Simulation summary

r2SCAN predicts that zirconium rhodium boride (Zr₂Rh₆B) (Fm3̄m) has a Zr 4d partial density of states at the Fermi level per eV per Zr atom of 0.14, a Rh 4d partial density of states at the Fermi level per eV per Rh atom of 0.88 and a B 2p partial density of states at the Fermi level per eV per B atom of 0.082. Meep, on r2SCAN predicts that scandium ruthenium silicide (Sc₃RuSi₃) (Pnma) has a wire-grid polarizer extinction ratio at 365 nm of 27.5 dB and a TM transmittance of the wire-grid polarizer at 365 nm of 65 %.